Calculated properties

* orthorhombic RbGaH<sub>2</sub> (Pnma, no. 62): HSE06 hybrid DFT calculated smallest valence-to-conduction band separation at the same k-point 2.20 eV, calculated band gap including spin-orbit coupling 2.11 eV
* hexagonal Sc<sub>3</sub>CoIn(10-10) surface (P6<sub>3</sub>/mmc, no. 194), 11.8 Å film: PET-OMat-S (machine-learned potential) surface energy 0.79 J/m²
* cubic Os<sub>2</sub>HfSn (Fm-3m, no. 225): r2SCAN+rVV10 average volume per atom 16.6 A^3/atom
* monoclinic Sr<sub>2</sub>Pt<sub>6</sub>SiSb (C2/m, no. 12): r2SCAN meta-GGA N(E<sub>F</sub>) with SOC 0.40 per eV per atom
* Mg6NbO8 (Pmma), gap: G0W0, wavelength: 589, thickness: 500: G₀W₀@r2SCAN calculated G0W0 band gap to which the spectrum is shifted 2.53 eV, calculated fundamental band gap from G₀W₀ 2.53 eV
* monoclinic NaFe(SeO<sub>4</sub>)<sub>2</sub> (C2/m, no. 12): HSE06 hybrid DFT calculated smallest valence-to-conduction band separation at the same k-point 3.62 eV
* rhombohedral Sr<sub>4</sub>Te<sub>3</sub> (R-3m, no. 166): r2SCAN+rVV10 layer exfoliation energy 67.4 meV/Å^2, exfoliation energy per atom 180 meV per atom, monolayer density of states at the Fermi level 0.55 per eV per atom, Φ<sub>monolayer</sub> 3.50 eV, geometric thickness of one layer (without vdW radii) 11.87 angstrom
* Mg2ScTaN4 (P2/m): r2SCAN meta-GGA hole effective mass along b 0.36 m_e, hole mass 4° off the c-axis 0.59 m_e, hole effective mass at 4° from the normal to the bc plane 2.4 m_e
* orthorhombic PtGe<sub>2</sub> (Pnnm, no. 58): r2SCAN meta-GGA N(E<sub>F</sub>) 0.34 per eV per atom
* monoclinic Sr<sub>2</sub>In<sub>3</sub>Ge (Cm, no. 8): r2SCAN meta-GGA N(E<sub>F</sub>) 0.37 per eV per atom
* monoclinic AsSeBr (P2<sub>1</sub>/m, no. 11): r2SCAN+D3(BJ) average volume per atom 26.6 A^3/atom
* triclinic C<sub>14</sub>H<sub>18</sub>O<sub>12</sub>S<sub>2</sub>Zn (P-1, no. 2): r2SCAN+rVV10 and r2SCAN Fröhlich coupling constant α for holes 4.36, polaron binding energy E<sub>p</sub> (holes) 277 meV, average longitudinal optical (LO) phonon energy 59 meV